We ran r²SCAN+U on Sr$_{3}$NiIrO$_{6}$ in R-3c, rhombohedral and found that its bandgap pressure coefficient α$_{P}$ is -9.2 meV/GPa, its theoretical change in band gap per unit volumetric strain is 1.11 eV, its theoretical slope of the minimum direct gap vs. ln(V/V$_{0}$) is 0.93 eV, its logarithmic volume derivative of the magnetic moment is 0.21 and its bulk modulus B is 120 GPa.